* Ti2TaZn (No. 123): r²SCAN basal-plane ρλ 6.290 10⁻¹⁶ Ω m², product of resistivity and electron mean free path along the c direction 21.09 10⁻¹⁶ Ω m²
* NbWAl (No. 107), on the lattice of VWAl: GGA-PBEsol basal-plane ρλ 13.93 10⁻¹⁶ Ω m², product of resistivity and electron mean free path along the c direction 10.61 10⁻¹⁶ Ω m²
* dihafnium sulfide (No. 164): r²SCAN basal-plane ρλ 31.64 10⁻¹⁶ Ω m², product of resistivity and electron mean free path along the c direction 19.50 10⁻¹⁶ Ω m²
* LaNiN (No. 131): GGA-PBEsol basal-plane ρλ 31.22 10⁻¹⁶ Ω m², product of resistivity and electron mean free path along the c direction 30.39 10⁻¹⁶ Ω m², Hill-averaged Poisson ratio 0.344, polycrystalline longitudinal sound velocity 5.244 km/s, polycrystalline shear wave velocity 2.560 km/s, θD from elastic constants 340.0 K